Simulation summary

CdHg<sub>3</sub>SSe<sub>3</sub> (Pm) by r2SCAN+rVV10 -> cell volume V 225.6 Å³, number of atoms in the cell 8, volume per atom 28.20 Å³
Hf4AuC2As (P-6m2) by r2SCAN -> cell volume V (8 atoms) 128.2 Å³, volume per atom 16.02 Å³
Mg<sub>2</sub>Hg<sub>4</sub>S<sub>4</sub>TeSe (Cm) by PET-OMat-S (machine-learned potential) -> cell volume V 668.1 Å³, number of formula units Z 2
Bi<sub>16</sub>GeO<sub>19</sub>(SO<sub>3</sub>)<sub>7</sub> (P1) by HSE06 -> cell volume V 940.8 Å³, number of formula units Z 1
Li<sub>2</sub>In<sub>2</sub>GeSe<sub>6</sub> (Cc) by r2SCAN -> cell volume V 1166 Å³, number of atoms in the cell 44
NbWSe<sub>2</sub>Te<sub>2</sub> (P3m1) by rVV10 -> cell volume V 148.6 Å³, number of atoms in the cell 6
lead(IV) sulfide (I4/mcm) by r2SCAN -> cell volume V (Z = 4) 286.7 Å³, volume per atom 23.89 Å³
silver niobate (I4cm) by r2SCAN -> cell volume V (20 atoms) 245.2 Å³
In<sub>2</sub>BiSbS<sub>4</sub> (P2/m) by PET-OMAD-S (machine-learned potential) -> cell volume V (Z = 1) 194.2 Å³
SnV<sub>4</sub>O<sub>12</sub> (C2) by r2SCAN+U -> cell volume V (34 atoms) 501.5 Å³, volume per atom 14.75 Å³
Zr<sub>5</sub>Sn<sub>3</sub> (P6<sub>3</sub>/mcm) by MACE-MPA-0 (a learned potential that was trained on PBE), at its own relaxed structure and not DFT's -> cell volume V (16 atoms) 369.8 Å³
Mo<sub>5</sub>NiP<sub>2</sub> (C2) by r2SCAN+rVV10 -> cell volume V 442.2 Å³, number of atoms in the cell 32
NaInHfTeSe6 (C2) by r2SCAN+rVV10 -> cell volume V (20 atoms) 548.2 Å³
InAl<sub>7</sub>As<sub>5</sub>Sb<sub>3</sub> (R3m) by PBE0+SOC -> cell volume V (hexagonal axes) 1242 Å³, number of formula units Z 3
Hf<sub>2</sub>PdNi<sub>3</sub>Al<sub>2</sub> (P-4m2) by r2SCAN+rVV10 -> cell volume V 114.6 Å³, number of atoms in the cell 8
MgHfTe<sub>2</sub> (P6<sub>3</sub>/mmc) by PET-OMat-S (machine-learned potential) -> cell volume V 199.4 Å³, number of atoms in the cell 8
Pb2ZrSnO6 (P4mm) by PET-OMat-S (machine-learned potential) -> cell volume V 146.1 Å³, number of atoms in the cell 10, volume per atom 14.61 Å³
Ba2Sn (Pnma) by PET-OMAD-S+D3(BJ) (machine-learned potential) (remark: doubtful: it relaxed to a cell whose proportions differ from the given one's by over 8%) -> cell volume V 458.0 Å³, number of atoms in the cell 12, volume per atom 38.16 Å³
BaScHf<sub>2</sub>N<sub>4</sub> (R-3m) by r2SCAN -> cell volume V (hexagonal axes, 24 atoms) 323.0 Å³
Cd<sub>4</sub>SeS<sub>2</sub>Te (Pm) by LDA -> cell volume V 212.4 Å³, number of formula units Z 1
ZrPt<sub>8</sub> (I4/mmm) by r2SCAN -> cell volume V (18 atoms) 283.0 Å³
Zr<sub>5</sub>Zn<sub>4</sub> (P6<sub>3</sub>/mcm) by r2SCAN -> cell volume V 344.5 Å³, number of formula units Z 2
Ba<sub>3</sub>IrN<sub>3</sub> (P6<sub>3</sub>/m) by r2SCAN -> cell volume V 319.3 Å³, number of atoms in the cell 14
Cu<sub>5</sub>P<sub>2</sub> (Ibam) by r2SCAN -> cell volume V (Z = 4) 346.7 Å³, volume per atom 12.38 Å³
Cu4Cd2Ge2SeSTe6 (Cm) by HSE06 -> cell volume V 859.0 Å³, number of atoms in the cell 32
C<sub>11</sub>H<sub>10</sub>CuN<sub>4</sub>O<sub>5</sub> (P-1) by r2SCAN+rVV10 -> cell volume V 569.8 Å³, number of formula units Z 2, volume per atom 9.190 Å³
ReB2 (P63/mmc) by HSE06 -> cell volume V 105.4 Å³, number of formula units Z 4
Fe<sub>5</sub>SiGe<sub>2</sub> (I4/mmm) by PBEsol -> cell volume V 175.1 Å³, number of atoms in the cell 16
cubic double perovskite Ba<sub>2</sub>ScTaO<sub>6</sub> by PBEsol -> cell volume V 551.1 Å³, number of atoms in the cell 40, volume per atom 13.78 Å³
B<sub>6</sub>N<sub>5</sub>P (P-6m2) by MACE-MPA-0+D3(BJ) (machine-learned potential) -> cell volume V (12 atoms) 117.1 Å³
ordered Mg<sub>0.5</sub>Zn<sub>0.5</sub>Ag (P4/mmm) by HSE06 -> cell volume V 68.56 Å³, number of atoms in the cell 4
ZrNH (F-43m) by r2SCAN -> cell volume V 125.5 Å³, number of atoms in the cell 12